C14H6CoKN2O8 [I41/a] / r2SCAN+rVV10 / energy above the ground-state hull: 175 meV per atom / cohesive energy of the solid: 5.60 eV atom⁻¹ / density ρ: 2.15 g/cm^3
AuInO2 [P63/mmc] / r2SCAN / bulk elastic modulus: 140 GPa
Ag2F3 [R-3c] / r2SCAN / magnetic polarization J: 0.15 T / spin polarization at EF: -100 %
trigonal Cd₂MgF₆ [P3̄1m, No. 162] / r2SCAN / density ρ: 5.107 g/cm^3 / mean nearest-neighbour distance: 2.065 Å / unit-cell parameter a: 5.530 Å / c-axis length: 4.458 Å / average of the 6 shortest interatomic distances from the Cd site: 2.236 Å